Calculated properties

With r2SCAN+rVV10 with HSE06 band edges, we obtain for Fd-3m TiW(110) [bcc (110)] on Imma Zn2SnO4(100) [spinel (110)] (remark: this method failed a lab check: a barrier's change between two metals on one substrate) an electron barrier of 0.122 eV and a hole barrier of 2.69 eV.
Calculations on the Ti2Cu3–InAlAs2(001) interface with r2SCAN with HSE06 band edges (remark: this method failed its lab check) yield an electron barrier of 0.48 eV and a hole barrier of 0.88 eV.
Calculations on monolayer indium monoselenide on a Ti3C2Cl2 electrode with r2SCAN+rVV10 with HSE06 band edges (remark: this method failed a lab check: a barrier's change between two contacts, against spectra) yield an electron barrier of 0.548 eV and a hole barrier of 1.864 eV.
With r2SCAN with HSE06 band edges, we obtain for the ErPt3–AlGaN2(000-1) interface (remark: this method failed its lab check; 4f levels left out) an electron barrier of 2.93 eV and a hole barrier of 1.26 eV.
With r2SCAN with HSE06 band edges, we obtain for the ScRh–O-terminated diamond(001) interface (remark: this method failed its lab check) an electron barrier of 3.75 eV and a hole barrier of 1.54 eV.
Calculations on Zr3Al3C5(0001)/K2HgO2(101) with r2SCAN+rVV10 with HSE06 band edges (remark: this method failed a lab check: a barrier's change between two metals on one substrate) yield an electron barrier of 0.188 eV and a hole barrier of 3.10 eV.
Calculations on tungsten ditelluride (001)/magnesium oxide (100) with r2SCAN+rVV10 with HSE06 band edges (remark: this method failed a lab check: a barrier's change between two metals on one substrate) yield an electron barrier of 4.84 eV and a hole barrier of 1.85 eV.
With r2SCAN+rVV10 with HSE06 band edges, we obtain for silver(110)/NaScO2(10-14), fit 2 (remark: this method failed a lab check: a barrier's change between two metals on one substrate) an electron barrier of 2.54 eV and a hole barrier of 3.25 eV.
With r2SCAN+rVV10 with HSE06 band edges, we obtain for Ag(111) on La2SiO5(−101) (X1 oxyorthosilicate structure) an electron barrier of 2.93 eV.
With r2SCAN with HSE06 band edges, we obtain for Ta3B4 on ZnSe(110) (remark: this method failed its lab check) an electron barrier of 1.01 eV and a hole barrier of 1.28 eV.
With r2SCAN+rVV10 with HSE06 band edges, we obtain for aluminum(111)/magnesium bromide (0001) (remark: this method failed a lab check: a barrier's change between two metals on one substrate) an electron barrier of 1.47 eV and a hole barrier of 3.99 eV.
Calculations on copper(111)/TlErS2(0001) with r2SCAN+rVV10 with HSE06 band edges (remark: this method failed a lab check: a barrier's change between two metals on one substrate; 4f levels left out) yield an electron barrier of 1.16 eV and a hole barrier of 0.648 eV.